First-principles data

r2SCAN meta-GGA run on Sc6Al2ON [Fm-3m, no. 225] finished: λ at the reflectance dip = 580 nm, reflectivity at the dip = 52 %
HSE06 hybrid DFT run on calcium zinc manganese fluoride CaZnMnF6 [P-31c, no. 163] finished: calculated VBM–CBM gap = 5.2 eV